With r2SCAN, we obtain for Zn$_5$Mg (space group Cmmm) a bandwidth of hyperbolic dispersion of 0.00 eV and an interband ε$_2$ averaged over 800–2500 nm of 75.
With r2SCAN, we obtain for AuCuBa$_2$ (space group Pmc2$_1$) a B$_0$ of 26 GPa.